GaTa2Sb3 (P-4m2) was studied in r²SCAN, where its colour CIELAB (L*) equals 74, its colour CIELAB (a*) equals 0.00, its colour CIELAB (b*) equals -2 and its colour CIELAB (C*) equals 2.
Ti6KS8 (P-3) was studied in r²SCAN, where its colour CIELAB (L*) equals 66, its colour CIELAB (a*) equals 7, its colour CIELAB (b*) equals 1 and its colour CIELAB (C*) equals 7.
ordered Ba0.5Ca0.5Pd4B (P6/mmm) was studied in r²SCAN, where its colour CIELAB (L*) equals 77, its colour CIELAB (a*) equals -3, its colour CIELAB (b*) equals 1 and its colour CIELAB (C*) equals 3.
Within r²SCAN, SnNi2LaSb (P4/nmm) is found to have a colour CIELAB (L*) of 72, a colour CIELAB (a*) of 0.00, a colour CIELAB (b*) of 6 and a colour CIELAB (C*) of 6.
Within r²SCAN, Zn5La2Ge3 (Ibam) is found to have a colour CIELAB (L*) of 79, a colour CIELAB (a*) of 1, a colour CIELAB (b*) of 0.00 and a colour CIELAB (C*) of 1.
Within r²SCAN, Ba2ZnIn3Al4 (P-4m2) is found to have a colour CIELAB (L*) of 82, a colour CIELAB (a*) of 1, a colour CIELAB (b*) of -2 and a colour CIELAB (C*) of 3.
Within r²SCAN, HfNbPd (P4/nmm) is found to have a colour CIELAB (L*) of 78, a colour CIELAB (a*) of 1, a colour CIELAB (b*) of 3 and a colour CIELAB (C*) of 3.
Al2Ca2Ge3 (C2/m) was studied in r²SCAN, where its colour CIELAB (L*) equals 71, its colour CIELAB (a*) equals -2, its colour CIELAB (b*) equals -5 and its colour CIELAB (C*) equals 5.
Within r²SCAN, SrAgO2 (P4/mmm) is found to have a colour CIELAB (L*) of 58, a colour CIELAB (a*) of 27, a colour CIELAB (b*) of 21 and a colour CIELAB (C*) of 34.
Ga2InIr2 (P4/mbm) was studied in r²SCAN, where its colour CIELAB (L*) equals 79, its colour CIELAB (a*) equals -2, its colour CIELAB (b*) equals -1 and its colour CIELAB (C*) equals 2.
Within r²SCAN, Ga4RhSc (Cmcm) is found to have a colour CIELAB (L*) of 82, a colour CIELAB (a*) of 0.00, a colour CIELAB (b*) of 3 and a colour CIELAB (C*) of 3.
Within r²SCAN, SnScLa2 (P4/mmm) is found to have a colour CIELAB (L*) of 79, a colour CIELAB (a*) of -1, a colour CIELAB (b*) of 9 and a colour CIELAB (C*) of 10.
Within r²SCAN, GaRhEr (Pnma) is found to have a colour CIELAB (L*) of 78, a colour CIELAB (a*) of 2, a colour CIELAB (b*) of 2 and a colour CIELAB (C*) of 3.
Within r²SCAN, Sn2PtZr6 (P-62m) is found to have a colour CIELAB (L*) of 77, a colour CIELAB (a*) of 1, a colour CIELAB (b*) of 3 and a colour CIELAB (C*) of 3.
GaRh4Ni4 (I4/mmm) was studied in r²SCAN, where its colour CIELAB (L*) equals 87, its colour CIELAB (a*) equals 1, its colour CIELAB (b*) equals 4 and its colour CIELAB (C*) equals 4.
BaRu2Sn2B (P4/mmm) was studied in r²SCAN, where its colour CIELAB (L*) equals 70, its colour CIELAB (a*) equals 5, its colour CIELAB (b*) equals -1 and its colour CIELAB (C*) equals 5.
Zr5P2Se4 (R-3m) was studied in r2SCAN+rVV10, where its colour CIELAB (L*) equals 77, its colour CIELAB (a*) equals -2, its colour CIELAB (b*) equals 13 and its colour CIELAB (C*) equals 13.
GaRhCaBa (R3m) was studied in r2SCAN+rVV10, where its colour CIELAB (L*) equals 76, its colour CIELAB (a*) equals 0.00, its colour CIELAB (b*) equals 0.00 and its colour CIELAB (C*) equals 0.00.
NiPdSn4 (P4/mmm) was studied in r²SCAN, where its colour CIELAB (L*) equals 85, its colour CIELAB (a*) equals 0.00, its colour CIELAB (b*) equals 4 and its colour CIELAB (C*) equals 4.
Within r²SCAN, LaAuH (P4/nmm) is found to have a colour CIELAB (L*) of 64, a colour CIELAB (a*) of 10, a colour CIELAB (b*) of -5 and a colour CIELAB (C*) of 11.
Within r2SCAN+rVV10, ordered IrTeBr0.5Cl0.5 (Pmm2) is found to have a colour CIELAB (L*) of 68, a colour CIELAB (a*) of 2, a colour CIELAB (b*) of 8 and a colour CIELAB (C*) of 8.
Within r²SCAN, Ga12PtY4 (Im-3m) is found to have a colour CIELAB (L*) of 82, a colour CIELAB (a*) of 1, a colour CIELAB (b*) of -1 and a colour CIELAB (C*) of 1.
Zn5IrLa6 (Cmmm) was studied in r²SCAN, where its colour CIELAB (L*) equals 82, its colour CIELAB (a*) equals -3, its colour CIELAB (b*) equals 1 and its colour CIELAB (C*) equals 3.
Bi2Pd3 (Ibam) was studied in r²SCAN, where its colour CIELAB (L*) equals 81, its colour CIELAB (a*) equals 2, its colour CIELAB (b*) equals 1 and its colour CIELAB (C*) equals 2.